Simulation summary

Compound & Space group & System & Method & Remark & Highest zone-center phonon frequency [cm⁻¹] \\
\hline
LuAl & Pm-3m & - & GAM & without LO-TO splitting & 280 \\
V3Al & Pm-3n & +0.75% uniaxial strain along [110] & MACE-MPA-0 (machine-learned potential) & doubtful: the cells may differ in a second way, such as a distortion that only some of them made, so their differences needn't come from the stated change; without LO-TO splitting & 300 \\